We ran r²SCAN on CoPd2Ni3 (No. 38) (remark: another spin order may be lower) and found that its magnetic moment is 5.00 μB per formula unit.
We ran r2SCAN+U on K3NiPd3O8 (No. 12) and found that its magnetic moment is 0.00 μB per formula unit.
When Y3FeCu (P63/m) is calculated with LDA (VWN), the magnetic moment is 0.00 μB per formula unit.
When NaCoF3 (No. 62) is calculated with PBE+U, the magnetic moment is 0.00 μB per formula unit.
When Mn2AsPSe8 (No. 2) is calculated with DFT-LDA (remark: another spin order may be lower), the magnetic moment is 4.52 μB per formula unit.
When MnSnNi6 (No. 225) is calculated with r²SCAN (remark: another spin order may be lower), the magnetic moment is 6.23 μB per formula unit.
When Fe2Co3Pt2 (C2/m) is calculated with HISS, the magnetic moment is 13.72 μB per formula unit.
We ran r2SCAN+rVV10 on TlErSe2 (No. 166) (remark: 4f moments left out) and found that its magnetic moment is 0.00 μB per formula unit.